Simulation summary

orthorhombic LaZn2InGe (Imm2) by LDA => cell volume V 200.8 Å³, number of formula units Z 2
MAX-phase Ti2GaN by vdW-DF3-opt2 => unit-cell volume (Z = 2) 102.8 Å³
cubic La2O3 (Ia-3) by r2SCAN => cell volume 1468 Å³, number of atoms in the cell 80
monoclinic Li5TaO5 (C2/m) by vdW-DF2 => cell volume 226.1 Å³, number of atoms in the cell 22